Hf2TiVO8 (Immm) by SevenNet-l3i5 (machine-learned potential) → unit-cell volume 279.0 Å³, number of formula units Z 2, volume per atom 11.63 Å³
Rb3LiCl4 (R-3c) by r2SCAN+rVV10 → cell volume (hexagonal axes, 48 atoms) 1490 Å³, volume per atom 31.05 Å³